Simulation summary

With hybrid DFT (HSE06), we obtain for an antimony monovacancy (V$_{\mathrm{Sb}}$) in Ba$_{2}$MgBiSb (Cmc2$_{1}$) (remark: further charges may be stable) a charge-state transition level (+3/+2) referenced to the VBM of 0.02 eV, a charge-state transition level (+3/+2) under the CBM of 1.18 eV, a charge-state transition level (+2/+1) referenced to the VBM of 0.57 eV, a charge-state transition level (+2/+1) under the CBM of 0.62 eV, a charge-state transition level (+1/0) referenced to the VBM of 1.18 eV and a charge-state transition level (+1/0) under the CBM of 0.02 eV.
With r2SCAN with HSE06 band edges, we obtain for a nitrogen atom occupying a sulfur lattice site (N$_{\mathrm{S}}$) in BaRh$_{2}$Ge$_{4}$S$_{6}$ (Pbca) (8c site (0.01, 0.11, 0.96)) (remark: further charges may be stable) a charge-state transition level (0/-1) referenced to the VBM of 0.17 eV and a charge-state transition level (0/-1) under the CBM of 1.89 eV.
Calculations on hydrogen at an interstitial site (H$_{\mathrm{i}}$) in ordered Cd$_{0.8}$Zn$_{0.2}$S (R3m) with DD-RSH-CAM yield a charge-state transition level (+1/-1) referenced to the VBM of 2.42 eV and a charge-state transition level (+1/-1) under the CBM of 0.36 eV.
With hybrid DFT (HSE06), we obtain for a defect pair of a gallium atom occupying an aluminum lattice site and a nitrogen atom occupying an oxygen lattice site (Ga$_{\mathrm{Al}}$–N$_{\mathrm{O}}$) in α-Al$_{2}$O$_{3}$ (R$\bar{3}$c) a charge-state transition level (+3/+2) referenced to the VBM of 0.97 eV, a charge-state transition level (+3/+2) under the CBM of 7.14 eV, a charge-state transition level (+2/+1) referenced to the VBM of 1.18 eV, a charge-state transition level (+2/+1) under the CBM of 6.92 eV, a charge-state transition level (+1/0) referenced to the VBM of 1.30 eV and a charge-state transition level (+1/0) under the CBM of 6.81 eV.
Calculations on C on O's site in delafossite LaCuO2 (R-3m) with r2SCAN with HSE06 band edges yield a charge-state transition level (0/-1) referenced to the VBM of 2.46 eV, a charge-state transition level (0/-1) under the CBM of 1.41 eV, a charge-state transition level (-1/-2) referenced to the VBM of 3.08 eV and a charge-state transition level (-1/-2) under the CBM of 0.79 eV.
With PBE0, we obtain for Mg on Si's site next to Zr on Si's site in alpha-quartz SiO2 (P3221) (remark: Mg_Si–Zr_Si(0) has rearranged away from the named sites; the host may rearrange around Mg_Si–Zr_Si(0)) a charge-state transition level (0/-2) referenced to the VBM of 4.01 eV.
Calculations on hydrogen at an interstitial site (H$_{\mathrm{i}}$) in ordered Cd$_{0.5}$Zn$_{0.5}$Te (P$\bar{4}$m2) with hybrid DFT (HSE06) yield a charge-state transition level (+1/-1) referenced to the VBM of 1.11 eV and a charge-state transition level (+1/-1) under the CBM of 0.71 eV.
With hybrid DFT (HSE06), we obtain for a manganese atom occupying an aluminum lattice site (Mn$_{\mathrm{Al}}$) in beta-AgAlO$_{2}$ (remark: further charges may be stable) a charge-state transition level (+1/0) referenced to the VBM of 0.96 eV and a charge-state transition level (+1/0) under the CBM of 1.42 eV.
With hybrid DFT (HSE06), we obtain for an aluminum monovacancy (V$_{\mathrm{Al}}$) in ordered Ga$_{0.75}$Al$_{0.25}$P (I$\bar{4}$2m) a charge-state transition level (+3/+1) referenced to the VBM of 0.59 eV, a charge-state transition level (+3/+1) under the CBM of 1.69 eV, a charge-state transition level (+1/-2) referenced to the VBM of 1.18 eV, a charge-state transition level (+1/-2) under the CBM of 1.11 eV, a charge-state transition level (-2/-3) referenced to the VBM of 1.48 eV and a charge-state transition level (-2/-3) under the CBM of 0.81 eV.
With DD-RSH-CAM, we obtain for a dysprosium atom occupying a lithium lattice site (Dy$_{\mathrm{Li}}$) in LiNbCl$_{6}$ (R$\bar{3}$) (remark: further charges may be stable; The perfect crystal gains by a distortion that a defect or a carrier set off in another calculation, so it is probably unstable at 0 K, and these numbers are for the undistorted form; 4f levels left out) a charge-state transition level (+2/+1) referenced to the VBM of 3.10 eV and a charge-state transition level (+2/+1) under the CBM of 1.16 eV.
Calculations on the strontium self-interstitial (Sr$_{\mathrm{i}}$) in Sr$_{2}$CaP$_{2}$ (Ibam) with r2SCAN+rVV10 with HSE06 band edges (remark: further charges may be stable) yield a charge-state transition level (+2/0) referenced to the VBM of 1.60 eV and a charge-state transition level (+2/0) under the CBM of 0.36 eV.
With r2SCAN+rVV10 with HSE06 band edges, we obtain for Li on Cd's site in Cd3ZnSe4 (P-43m) (remark: further charges may be stable) a charge-state transition level (0/-1) referenced to the VBM of 0.13 eV and a charge-state transition level (0/-1) under the CBM of 1.57 eV.
With DD-RSH-CAM, we obtain for a fluorine atom occupying an oxygen lattice site (F$_{\mathrm{O}}$) in Bi$_{14}$O$_{16}$(SeO$_{4}$)$_{5}$ (C2) (4c site (0.23, 0.22, 0.31)) a charge-state transition level (+1/-1) referenced to the VBM of 2.72 eV and a charge-state transition level (+1/-1) under the CBM of 2.03 eV.
With r2SCAN with HSE06 band edges, we obtain for a niobium atom occupying a titanium lattice site (Nb$_{\mathrm{Ti}}$) in normal spinel Mg$_{2}$TiO$_{4}$ (Fd$\bar{3}$m) a charge-state transition level (0/-1) referenced to the VBM of 5.74 eV.
With r2SCAN+rVV10 with HSE06 band edges, we obtain for Se vacancy in Mg2CdSeS2 (Cmc21) a charge-state transition level (+2/0) referenced to the VBM of 1.63 eV and a charge-state transition level (+2/0) under the CBM of 1.81 eV.
Experimentally, SiC (4H, P63mc) has a defect level below the conduction band of 0.18 eV (for Cr, acceptor) and a defect level below the conduction band of 0.74 eV (for Cr, acceptor, deep Cr3 level, DLTS). Calculations on a chromium atom occupying a carbon lattice site (Cr$_{\mathrm{C}}$) in 4H-SiC (site 2a: 0 0 0.19) with r2SCAN with HSE06 band edges (remark: further charges may be stable) yield a charge-state transition level (0/-1) referenced to the VBM of 2.90 eV and a charge-state transition level (0/-1) under the CBM of 0.24 eV.
Calculations on a lithium atom occupying a zinc lattice site (Li$_{\mathrm{Zn}}$) in CsTmZnTe$_{3}$ (Cmcm) with r2SCAN+rVV10 with HSE06 band edges (remark: 4f levels left out) yield a charge-state transition level (0/-1) referenced to the VBM of 0.05 eV and a charge-state transition level (0/-1) under the CBM of 2.04 eV.
Calculations on As vacancy in Zn2Si2AsP3 (C2) with DD-RSH-CAM yield a charge-state transition level (+1/0) referenced to the VBM of 0.72 eV, a charge-state transition level (+1/0) under the CBM of 1.22 eV, a charge-state transition level (0/-1) referenced to the VBM of 1.08 eV and a charge-state transition level (0/-1) under the CBM of 0.86 eV.
With r2SCAN+rVV10 with HSE06 band edges, we obtain for an aluminum monovacancy (V$_{\mathrm{Al}}$) in In$_{2}$AlAs$_{3}$ (I$\bar{4}$m2) a charge-state transition level (+1/-2) referenced to the VBM of 0.66 eV, a charge-state transition level (+1/-2) under the CBM of 0.47 eV, a charge-state transition level (-2/-3) referenced to the VBM of 0.78 eV and a charge-state transition level (-2/-3) under the CBM of 0.34 eV.
With r2SCAN with HSE06 band edges, we obtain for a magnesium monovacancy (V$_{\mathrm{Mg}}$) in ordered CaMgGe$_{0.5}$Si$_{0.5}$ (P4mm) a charge-state transition level (0/-1) referenced to the VBM of 0.01 eV, a charge-state transition level (0/-1) under the CBM of 0.48 eV, a charge-state transition level (-1/-2) referenced to the VBM of 0.04 eV and a charge-state transition level (-1/-2) under the CBM of 0.45 eV.
Calculations on Cl on O's site in C20H14O2 (P-1) with r2SCAN+rVV10 with HSE06 band edges (remark: further charges may be stable) yield a charge-state transition level (+1/0) referenced to the VBM of 1.31 eV and a charge-state transition level (+1/0) under the CBM of 2.27 eV.
Calculations on a uranium antisite on the thulium site (U$_{\mathrm{Tm}}$) in Tm$_{6}$UO$_{12}$ (R$\bar{3}$) with r2SCAN with HSE06 band edges (remark: further charges may be stable; 4f levels left out) yield a charge-state transition level (+3/+2) referenced to the VBM of 1.64 eV, a charge-state transition level (+3/+2) under the CBM of 2.08 eV, a charge-state transition level (+2/+1) referenced to the VBM of 3.22 eV and a charge-state transition level (+2/+1) under the CBM of 0.50 eV.
Calculations on Nb vacancy in NbSeCl3 (P2/c) with r2SCAN+rVV10 with HSE06 band edges yield a charge-state transition level (-1/-2) referenced to the VBM of 1.61 eV and a charge-state transition level (-1/-2) under the CBM of 0.20 eV.
Calculations on a defect pair of a scandium atom occupying a zirconium lattice site and an oxygen monovacancy (Sc$_{\mathrm{Zr}}$–V$_{\mathrm{O}}$) in m-ZrO$_{2}$ with PBE0 yield a charge-state transition level (+2/+1) referenced to the VBM of 0.72 eV, a charge-state transition level (+1/0) referenced to the VBM of 4.39 eV and a charge-state transition level (0/-1) referenced to the VBM of 4.85 eV.